{"formula": "Sr2Al2Ge3", "sg": "No. 12", "xc": "r2SCAN", "E_above_hull [meV atom⁻¹]": 29, "atomisation energy per atom [eV per atom]": 3.73, "density of states at the Fermi energy [per eV per atom]": 0.33, "Sommerfeld constant without mass enhancement [mJ/(mol K²)]": 5.53, "crystallographic density D_x [g/cm^3]": 4.23}
{"formula": "Sr2Ni3P3", "sg": "No. 71", "xc": "r2SCAN", "E_above_hull [meV atom⁻¹]": 93, "atomisation energy per atom [eV per atom]": 4.30, "density of states at the Fermi energy [per eV per atom]": 0.45, "Sommerfeld constant without mass enhancement [mJ/(mol K²)]": 8.40, "crystallographic density D_x [g/cm^3]": 5.45}
{"formula": "Mn2PdPt3", "sg": "Pmc21", "xc": "r2SCAN", "E_above_hull [meV atom⁻¹]": 7, "atomisation energy per atom [eV per atom]": 5.16, "density of states at the Fermi energy [per eV per atom]": 0.43, "Sommerfeld constant without mass enhancement [mJ/(mol K²)]": 6.12, "crystallographic density D_x [g/cm^3]": 14.9, "E_form (SOC) [eV per atom]": -0.540}
{"formula": "La3RhGa", "sg": "No. 12", "xc": "r2SCAN", "E_above_hull [meV atom⁻¹]": 78, "atomisation energy per atom [eV per atom]": 4.58, "density of states at the Fermi energy [per eV per atom]": 0.76, "Sommerfeld constant without mass enhancement [mJ/(mol K²)]": 8.95, "crystallographic density D_x [g/cm^3]": 6.75}
{"formula": "Ba6AuAs2", "sg": "No. 12", "xc": "r2SCAN+rVV10", "E_above_hull [meV atom⁻¹]": 69, "atomisation energy per atom [eV per atom]": 3.46, "density of states at the Fermi energy [per eV per atom]": 0.39, "Sommerfeld constant without mass enhancement [mJ/(mol K²)]": 8.37, "crystallographic density D_x [g/cm^3]": 4.37, "E_form (SOC) [eV per atom]": -0.870}
{"formula": "Ca4Sb3", "sg": "No. 220", "xc": "r2SCAN+rVV10", "E_above_hull [meV atom⁻¹]": 25, "atomisation energy per atom [eV per atom]": 3.65, "density of states at the Fermi energy [per eV per atom]": 0.74, "Sommerfeld constant without mass enhancement [mJ/(mol K²)]": 12.18, "crystallographic density D_x [g/cm^3]": 4.17, "E_form (SOC) [eV per atom]": -1.192}
{"formula": "SrScSb", "sg": "No. 129", "xc": "r2SCAN+rVV10", "E_above_hull [meV atom⁻¹]": 60, "atomisation energy per atom [eV per atom]": 3.94, "density of states at the Fermi energy [per eV per atom]": 0.62, "Sommerfeld constant without mass enhancement [mJ/(mol K²)]": 4.38, "crystallographic density D_x [g/cm^3]": 4.72, "E_form (SOC) [eV per atom]": -0.958}
{"formula": "SrY2S3", "sg": "No. 164", "xc": "r2SCAN", "E_above_hull [meV atom⁻¹]": 14, "atomisation energy per atom [eV per atom]": 5.47, "density of states at the Fermi energy [per eV per atom]": 0.30, "Sommerfeld constant without mass enhancement [mJ/(mol K²)]": 4.32, "crystallographic density D_x [g/cm^3]": 4.37}
{"formula": "Ca4Pd3", "sg": "No. 12", "xc": "r2SCAN", "E_above_hull [meV atom⁻¹]": 60, "atomisation energy per atom [eV per atom]": 3.52, "density of states at the Fermi energy [per eV per atom]": 0.49, "Sommerfeld constant without mass enhancement [mJ/(mol K²)]": 8.05, "crystallographic density D_x [g/cm^3]": 4.36}
{"formula": "Zr4MoCu3", "sg": "No. 123", "xc": "r2SCAN", "E_above_hull [meV atom⁻¹]": 55, "atomisation energy per atom [eV per atom]": 5.11, "density of states at the Fermi energy [per eV per atom]": 0.67, "Sommerfeld constant without mass enhancement [mJ/(mol K²)]": 12.72, "crystallographic density D_x [g/cm^3]": 7.63}
{"formula": "PuPt2GeH", "sg": "Cmcm", "xc": "r2SCAN", "E_above_hull [meV atom⁻¹]": 36, "atomisation energy per atom [eV per atom]": 4.91, "density of states at the Fermi energy [per eV per atom]": 0.42, "Sommerfeld constant without mass enhancement [mJ/(mol K²)]": 4.95, "crystallographic density D_x [g/cm^3]": 14.75, "E_form (SOC) [eV per atom]": -0.707}
{"formula": "Sr2Pd3PtGe4", "sg": "P-4m2", "xc": "r2SCAN", "E_above_hull [meV atom⁻¹]": 31, "atomisation energy per atom [eV per atom]": 4.45, "density of states at the Fermi energy [per eV per atom]": 0.44, "Sommerfeld constant without mass enhancement [mJ/(mol K²)]": 10.3, "crystallographic density D_x [g/cm^3]": 8.24, "E_form (SOC) [eV per atom]": -0.731}
{"formula": "La2Au4Zn3In", "sg": "No. 115", "xc": "r2SCAN", "E_above_hull [meV atom⁻¹]": 20, "atomisation energy per atom [eV per atom]": 3.46, "density of states at the Fermi energy [per eV per atom]": 0.69, "Sommerfeld constant without mass enhancement [mJ/(mol K²)]": 16.3, "crystallographic density D_x [g/cm^3]": 10.61, "E_form (SOC) [eV per atom]": -0.648}
{"formula": "La6AgGa5", "sg": "Immm", "xc": "r2SCAN", "E_above_hull [meV atom⁻¹]": 63, "atomisation energy per atom [eV per atom]": 3.94, "density of states at the Fermi energy [per eV per atom]": 0.86, "Sommerfeld constant without mass enhancement [mJ/(mol K²)]": 24.5, "crystallographic density D_x [g/cm^3]": 6.58}
{"formula": "Zr13S24", "sg": "No. 2", "xc": "r2SCAN", "E_above_hull [meV atom⁻¹]": 16, "atomisation energy per atom [eV per atom]": 5.71, "density of states at the Fermi energy [per eV per atom]": 0.34, "Sommerfeld constant without mass enhancement [mJ/(mol K²)]": 29.2, "crystallographic density D_x [g/cm^3]": 3.82}
{"formula": "BaPt2Zn", "sg": "No. 166", "xc": "r2SCAN", "E_above_hull [meV atom⁻¹]": 93, "atomisation energy per atom [eV per atom]": 4.45, "density of states at the Fermi energy [per eV per atom]": 0.49, "Sommerfeld constant without mass enhancement [mJ/(mol K²)]": 4.68, "crystallographic density D_x [g/cm^3]": 10.3, "E_form (SOC) [eV per atom]": -0.695}
{"formula": "Rb3Na2CuF9", "sg": "No. 164", "xc": "r2SCAN", "E_above_hull [meV atom⁻¹]": 34, "atomisation energy per atom [eV per atom]": 3.58, "density of states at the Fermi energy [per eV per atom]": 0.73, "Sommerfeld constant without mass enhancement [mJ/(mol K²)]": 25.9, "crystallographic density D_x [g/cm^3]": 3.92}
{"formula": "Ag2Au7Ge2", "sg": "Immm", "xc": "r2SCAN", "E_above_hull [meV atom⁻¹]": 95, "atomisation energy per atom [eV per atom]": 3.35, "density of states at the Fermi energy [per eV per atom]": 0.28, "Sommerfeld constant without mass enhancement [mJ/(mol K²)]": 7.3, "crystallographic density D_x [g/cm^3]": 14.55, "E_form (SOC) [eV per atom]": 0.052}
{"formula": "Mn4FeAl5", "sg": "No. 123", "xc": "r2SCAN", "E_above_hull [meV atom⁻¹]": 12, "atomisation energy per atom [eV per atom]": 3.85, "density of states at the Fermi energy [per eV per atom]": 0.46, "Sommerfeld constant without mass enhancement [mJ/(mol K²)]": 10.9, "crystallographic density D_x [g/cm^3]": 4.99}
{"formula": "Ba6MgIn3", "sg": "No. 11", "xc": "r2SCAN", "E_above_hull [meV atom⁻¹]": 68, "atomisation energy per atom [eV per atom]": 2.46, "density of states at the Fermi energy [per eV per atom]": 0.75, "Sommerfeld constant without mass enhancement [mJ/(mol K²)]": 17.6, "crystallographic density D_x [g/cm^3]": 4.69}
{"formula": "Ba2GdCmO6", "sg": "Fm-3m", "xc": "r2SCAN", "E_above_hull [meV atom⁻¹]": 34, "atomisation energy per atom [eV per atom]": 5.92, "density of states at the Fermi energy [per eV per atom]": 0.16, "Sommerfeld constant without mass enhancement [×10⁻⁴ k_B/K per atom]": 0.45, "crystallographic density D_x [g/cm^3]": 7.67, "total magnetic moment [μB per formula unit]": 0.00}
{"formula": "Sc4In3Sn", "sg": "No. 51", "xc": "r2SCAN", "E_above_hull [meV atom⁻¹]": 62, "atomisation energy per atom [eV per atom]": 3.86, "density of states at the Fermi energy [per eV per atom]": 0.63, "Sommerfeld constant without mass enhancement [mJ/(mol K²)]": 11.84, "crystallographic density D_x [g/cm^3]": 5.97, "E_form (SOC) [eV per atom]": -0.541}
{"formula": "Mg5Ag3", "sg": "I4/mmm", "xc": "r2SCAN", "E_above_hull [meV atom⁻¹]": 21, "atomisation energy per atom [eV per atom]": 2.30, "density of states at the Fermi energy [per eV per atom]": 0.24, "Sommerfeld constant without mass enhancement [mJ/(mol K²)]": 4.64, "crystallographic density D_x [g/cm^3]": 4.90}
{"formula": "CrCoIr3", "sg": "No. 2", "xc": "r2SCAN", "E_above_hull [meV atom⁻¹]": 122, "atomisation energy per atom [eV per atom]": 5.99, "density of states at the Fermi energy [per eV per atom]": 0.72, "Sommerfeld constant without mass enhancement [mJ/(mol K²)]": 8.45, "crystallographic density D_x [g/cm^3]": 17.18, "E_form (SOC) [eV per atom]": -0.082}
{"formula": "Y2RhCu3", "sg": "Fmmm", "xc": "r2SCAN", "E_above_hull [meV atom⁻¹]": 68, "atomisation energy per atom [eV per atom]": 4.60, "density of states at the Fermi energy [per eV per atom]": 0.58, "Sommerfeld constant without mass enhancement [mJ/(mol K²)]": 8.22, "crystallographic density D_x [g/cm^3]": 7.07}
{"formula": "Ti6InSi", "sg": "No. 187", "xc": "r2SCAN", "E_above_hull [meV atom⁻¹]": 69, "atomisation energy per atom [eV per atom]": 4.69, "density of states at the Fermi energy [per eV per atom]": 0.64, "Sommerfeld constant without mass enhancement [mJ/(mol K²)]": 12.08, "crystallographic density D_x [g/cm^3]": 5.34}
{"formula": "La2YGaO", "sg": "No. 123", "xc": "r2SCAN", "E_above_hull [meV atom⁻¹]": 100, "atomisation energy per atom [eV per atom]": 5.03, "density of states at the Fermi energy [per eV per atom]": 0.63, "Sommerfeld constant without mass enhancement [mJ/(mol K²)]": 7.50, "crystallographic density D_x [g/cm^3]": 6.33}
{"formula": "RhAuBi6", "sg": "No. 148", "xc": "r2SCAN+rVV10", "E_above_hull [meV atom⁻¹]": 81, "atomisation energy per atom [eV per atom]": 3.12, "density of states at the Fermi energy [per eV per atom]": 0.49, "Sommerfeld constant without mass enhancement [mJ/(mol K²)]": 9.36, "crystallographic density D_x [g/cm^3]": 11.53, "E_form (SOC) [eV per atom]": 0.017}
{"formula": "Ca2PtAl4Ge2", "sg": "No. 139", "xc": "r2SCAN", "E_above_hull [meV atom⁻¹]": 0.0, "atomisation energy per atom [eV per atom]": 4.31, "density of states at the Fermi energy [per eV per atom]": 0.19, "Sommerfeld constant without mass enhancement [mJ/(mol K²)]": 4.05, "crystallographic density D_x [g/cm^3]": 4.89, "E_form (SOC) [eV per atom]": -0.761}
{"formula": "CaNi3PdB", "sg": "No. 191", "xc": "r2SCAN", "E_above_hull [meV atom⁻¹]": 9, "atomisation energy per atom [eV per atom]": 4.79, "density of states at the Fermi energy [per eV per atom]": 0.40, "Sommerfeld constant without mass enhancement [mJ/(mol K²)]": 5.58, "crystallographic density D_x [g/cm^3]": 7.06}
{"formula": "Y3Ag2Zn2", "sg": "C2/m", "xc": "r2SCAN", "E_above_hull [meV atom⁻¹]": 81, "atomisation energy per atom [eV per atom]": 3.30, "density of states at the Fermi energy [per eV per atom]": 0.56, "Sommerfeld constant without mass enhancement [mJ/(mol K²)]": 9.24, "crystallographic density D_x [g/cm^3]": 6.53}
{"formula": "Mg2Co2AgZn5", "sg": "No. 127", "xc": "r2SCAN", "E_above_hull [meV atom⁻¹]": 140, "atomisation energy per atom [eV per atom]": 2.30, "density of states at the Fermi energy [per eV per atom]": 0.34, "Sommerfeld constant without mass enhancement [mJ/(mol K²)]": 8.0, "crystallographic density D_x [g/cm^3]": 6.68}